{"compound": "titanium trisulphide (TiS3)", "space_group": "P21/m", "method": "GFN1-xTB (tight binding)", "remark": "doubtful", "unit cell volume [Å³]": 129.6, "number of atoms in the cell": 8, "volume per atom [Å³]": 16.20}